Calculations on SrMnF$_5$ (Immm) with r²SCAN+U yield a unit cell volume (14 atoms) of 226.4 Å³.
Calculations on LaZnAs (Cmcm) with PET-OMat-S (machine-learned potential) yield a unit cell volume of 274.1 Å³ and a number of atoms in the cell of 12.
Calculations on Pr$_2$LaMn$_5$Ge (Imma) with PBE yield a unit-cell volume (36 atoms) of 770.8 Å³ and a volume per atom of 21.41 Å³.
Calculations on CaIn2Bi2 (P63/mmc) with PET-OMAD-S (machine-learned potential) yield a unit cell volume of 335.6 Å³, a number of formula units Z of 2 and a volume per atom of 33.56 Å³.
Calculations on AuInPd$_2$ (P4/mmm) with r2SCAN yield a volume of the unit cell of 67.04 Å³ and a number of formula units Z of 1.
With r²SCANh, we obtain for Ti15Sn4WO40 (P1) a cell volume of 643.8 Å³ and a number of atoms in the cell of 60.
With PBEsol, we obtain for Ba$_2$ZnF$_6$ (P$\bar{3}$m1) a conventional cell volume of 128.2 Å³ and a number of atoms in the cell of 9.
With r2SCAN, we obtain for Bi(SO$_3$)F (P2$_1$/m) a unit cell volume of 208.3 Å³ and a number of atoms in the cell of 12.
Calculations on CuSnO$_2$ (Imma) with PBE (remark: not the ground state) yield a conventional cell volume (16 atoms) of 304.6 Å³ and a volume per atom of 19.04 Å³.
Calculations on ZnGaTe$_2$I (Cm) with r²SCAN+rVV10 yield a unit cell volume of 320.6 Å³, a number of atoms in the cell of 10 and a volume per atom of 32.06 Å³.
With Hartree-Fock, we obtain for In$_2$Al$_2$SbAs$_3$ (Cm) a volume of the unit cell of 447.8 Å³ and a number of formula units Z of 2.
With r2SCAN, we obtain for Ir$_3$AgCu$_2$ (P3m1) a unit cell volume (Z = 1) of 83.85 Å³.
Calculations on ZrNb$_2$N$_2$ (R$\bar{3}$m) with r2SCAN yield a unit-cell volume (hexagonal axes) of 195.4 Å³ and a number of atoms in the cell of 15.
Calculations on MgVO$_3$ (C2/m) with r2SCAN yield a volume of the conventional unit cell (Z = 4) of 201.4 Å³.
With r2SCAN, we obtain for CaAg$_2$GeS$_4$ (I222) a volume of the unit cell (16 atoms) of 350.4 Å³ and a volume per atom of 21.90 Å³.
Calculations on rock-salt MgS (Fm$\bar{3}$m) with LDA yield a volume of the unit cell (8 atoms) of 135.0 Å³.